We ran DFT (r2SCAN) on Hf2Co (space group I4/mcm) and found that its total magnetic moment per atom is 0.0 μ_B/atom.
When C$_{17}$H$_{18}$N$_2$O (space group P$\bar{1}$) is calculated with r²SCAN+rVV10, the O-site V$_{zz}$ is -16.1 ×10²¹ V/m², the quadrupole asymmetry parameter for oxygen is 0.12, the absolute value of the nuclear quadrupole coupling constant of oxygen is 9.94 MHz and the highest nuclear quadrupole resonance frequency of oxygen is 2.97 MHz.
We ran SCAN+rVV10 on beryllium selenide (space group P4/nmm) and found that its atomic volume is 19 A^3/atom.
We ran DFT (r2SCAN) on Cs2AgF8 (space group C2/m) and found that its density of states effective mass for electrons is 4.2 m₀, its 300 K effective density of conduction-band states N$_C$ is 2.1e+20 cm⁻³, its CB1–CB2 separation within the CBM spin channel is 0.10 eV, its spin splitting between the conduction band edges is 0.08 eV, its hole effective mass is 3.0 m₀ and its hole density-of-states effective mass is 4.5 m₀.
We ran DFT-LDA on CuAlBr4 (space group I-4) and found that its lowest optical phonon frequency at Γ (imaginary shown as negative) is 51.70 1/cm.
We ran HISS on dinickel silicide (space group Pmmn) and found that its near-Fermi-level density of states (DOS, window half-width ≈ 0.2 eV) is 0.206 states/eV per atom.
We ran r²SCAN + spin-orbit coupling on chalcopyrite copper indium sulfide (remark: The undoped crystal's own electrons and holes change the coefficient by 10 μV/K or more up to 10¹⁹ per cm³ at 600 K and up to 10²⁰ at 900 K, and the second set's often at heavier doping and lower temperature too. Those values, of which some even have their sign reversed, hang on the gap, and on giving electrons and holes the same relaxation time. r2SCAN usually makes a gap too narrow. HSE06 gives these bands a gap of 1.19 eV) and found that its thermoelectric power of the undoped crystal parallel to the a axis at 300 K is -466 μV K⁻¹, its thermoelectric power of the undoped crystal parallel to the a axis at 600 K is -214 μV K⁻¹, its thermoelectric power of the undoped crystal parallel to the a axis at 900 K is -142 μV K⁻¹, its undoped c-axis Seebeck coefficient at 300 K is -445 μV K⁻¹, its undoped c-axis Seebeck coefficient at 600 K is -201 μV K⁻¹ and its undoped c-axis Seebeck coefficient at 900 K is -127 μV K⁻¹.
We ran PET-MAD-S 1.6 (machine-learned potential) on InGaAlBSb4 (space group P222) and found that its polycrystalline longitudinal sound velocity is 4.287 km s⁻¹, its isotropic aggregate V$_S$ is 2.425 km s⁻¹ and its θ$_D$ from the mean sound velocity is 266.7 K.
We ran DFT (r2SCAN) on Ta$_3$SiO$_6$ (space group R$\bar{3}$m) and found that its atomic volume is 14 A^3/atom.
When InWV$_2$ (space group P4/mmm) (in the Ti$_2$WIn lattice) is calculated with DFT (r2SCAN), the total magnetic moment per atom is 0.3 μ_B/atom.
We ran DFT (r2SCAN) on ScY$_2$Se$_3$ (space group Immm) and found that its ε$_2$ at 3 eV excluding the intraband (Drude) term is 1.3 and its ε$_2$ at 5 eV excluding the intraband (Drude) term is 6.9.
We ran r²SCAN+rVV10 with HSE06 band edges on the point defect Va$_{\mathrm{P}}$ in Al$_2$CaBa$_2$P$_4$ (space group C2/m) (most favourable growth environment for this defect, position 4i, (x, y, z) = (0.47, 0, 0.25)) (remark: further charges may be stable) and found that its formation energy for E$_F$ in the middle of the band gap is 0.24 eV.
We ran SOGGA on PtCaBa (space group P4/nmm) and found that its lowest optical phonon frequency at Γ (imaginary shown as negative) is 43.51 1/cm.
We ran DFT (r2SCAN) on BiGaAu$_6$ (space group P4/mmm) and found that its NN Au–Ga separation is 2.65 angstrom, its minimum Au–Au interatomic distance is 2.74 angstrom and its NN Au–Bi separation is 3.10 angstrom.
We ran r²SCAN+U on NiCoTe$_2$O$_6$ (space group C2) and found that its NN Te–O separation is 1.88 angstrom, its NN Co–O separation is 1.97 angstrom and its NN Ni–O separation is 2.02 angstrom.
When Mn$_3$LiFr$_2$F$_{12}$ (space group R$\bar{3}$) is calculated with r²SCAN+U, the NN Mn–F separation is 1.82 angstrom, the NN Li–F separation is 2.03 angstrom and the NN Fr–F separation is 3.19 angstrom.